Calculated properties

At the MEAM (force field) level, L12 Pt3Cu in Pm-3m shows a conventional cell volume of 57.50 Å³, a number of formula units Z of 1 and a volume per atom of 14.37 Å³.

At the DFT-r2SCAN level, huntite-type YGa3(BO3)4 in R32 shows a conventional cell volume (hexagonal axes) of 576.6 Å³ and a number of atoms in the cell of 60.

According to DFT-PBEsol, CuTaO3 in R-3c has a conventional cell volume (hexagonal axes, Z = 6) of 327.5 Å³ and a volume per atom of 10.92 Å³.

According to DFT-r2SCAN, Cs4OBr2 in I4/mmm has a conventional cell volume of 609.4 Å³, a number of atoms in the cell of 14 and a volume per atom of 43.53 Å³.

According to DFT-PBE, CaZn2 in Imma has a conventional cell volume (Z = 4) of 255.8 Å³.

According to rev-vdW-DF2, TiGePo in P4/nmm has a conventional cell volume of 134.6 Å³, a number of atoms in the cell of 6 and a volume per atom of 22.44 Å³.

According to DFT-r2SCAN, Sc3SiC4 in Immm has a conventional cell volume of 178.1 Å³ and a number of formula units Z of 2.

At the PBE+U level, Mn3SnSeO8 in Fdd2 shows a conventional cell volume of 1463 Å³ and a number of formula units Z of 8.

According to DFT-r2SCAN, Zn8Ti3SnO16 in Pm has a conventional cell volume (Z = 1) of 307.7 Å³ and a volume per atom of 10.99 Å³.

According to r2SCANh, cadmium disulfate (CdS2O7) in P2_1/c has a conventional cell volume of 560.8 Å³ and a number of formula units Z of 4.

According to DFT-HSE06, NbGeP in P4/nmm has a conventional cell volume of 94.51 Å³, a number of atoms in the cell of 6 and a volume per atom of 15.75 Å³.

At the DFT-PBEsol level, Ag2CdSiS3Te in Pm shows a conventional cell volume of 377.5 Å³ and a number of formula units Z of 2.

At the DFT-PBE level, La2SbO2 in I4/mmm shows a conventional cell volume of 232.6 Å³ and a number of formula units Z of 2.

At the r2SCAN+rVV10 level, LaNi4Ge in Cmmm shows a conventional cell volume (Z = 2) of 172.5 Å³ and a volume per atom of 14.37 Å³.

At the DFT-r2SCAN level, dihafnium sulfide (Hf2S) in P6_3/mmc shows a conventional cell volume of 116.3 Å³ and a number of atoms in the cell of 6.

According to DFT-PBEsol, IrO3 in R-3c has a conventional cell volume (hexagonal axes, Z = 6) of 253.9 Å³.

At the SevenNet-0 (machine-learned potential) level, Pt6AlIn in Fm-3m shows a conventional cell volume of 509.4 Å³ and a number of atoms in the cell of 32.

At the PET-OMat-S+D3(BJ) (machine-learned potential) level, SnSiC2 in P-4m2 shows a conventional cell volume of 51.55 Å³ and a number of formula units Z of 1.

According to DFT-PBEsol, LuYO3 in P3m1 has a conventional cell volume (5 atoms) of 63.56 Å³.

At the r2SCAN+D4 level, gamma-gallium(II) selenide shows a conventional cell volume (hexagonal axes) of 297.3 Å³ and a number of formula units Z of 6.

According to MACE-MPA-0 (machine-learned potential), BaCuF4 in Cmc2_1 has a conventional cell volume (Z = 4) of 370.4 Å³.

According to DFT-PBEsol, In2GaAs3 in P3m1 has a conventional cell volume (Z = 1) of 158.3 Å³.

According to DFT-PBEsol, V5Mn6Si in Cmmm has a conventional cell volume (24 atoms) of 270.6 Å³ and a volume per atom of 11.28 Å³.

At the PET-OMAD-S (machine-learned potential) level, NbWTi2C4 in R3m shows a conventional cell volume (hexagonal axes) of 246.0 Å³, a number of atoms in the cell of 24 and a volume per atom of 10.25 Å³.

At the DFT-HSE06 level, BeCd4S2Te3 in Cm shows a conventional cell volume of 571.7 Å³ and a number of formula units Z of 2.

At the PET-OMat-S (machine-learned potential) level, AgCuTa2O6 in R32 shows a conventional cell volume (hexagonal axes) of 354.7 Å³, a number of formula units Z of 3 and a volume per atom of 11.82 Å³.

At the MS2 level, fluorite-type cobalt disilicide shows a conventional cell volume (12 atoms) of 150.6 Å³ and a volume per atom of 12.55 Å³.

At the PET-OMat-S (machine-learned potential) level, Mg3ZnO4 in C2/m shows a conventional cell volume of 156.5 Å³, a number of formula units Z of 2 and a volume per atom of 9.778 Å³.

According to DFT-r2SCAN, Y3GaAlN5 in R3m has a conventional cell volume (hexagonal axes, 30 atoms) of 456.5 Å³.

According to DFT-r2SCAN, CdIn2S4 in P-42m has a conventional cell volume (Z = 1) of 182.4 Å³.

At the BLYP level, Pt5Cu in Cmmm shows a conventional cell volume of 192.4 Å³ and a number of formula units Z of 2.

At the DFT-r2SCAN level, Ta6O in C2/m shows a conventional cell volume (Z = 2) of 227.8 Å³.